According to r2SCAN+rVV10, LiCsSe(001) surface in P4/nmm has a surface energy of 0.18 J/m2.

At the r2SCAN meta-GGA level, the (110) surface of Ti4MoC4 in I4/m (ending in half a plane of Mo over TiC) shows a surface energy of 2.93 J/m2.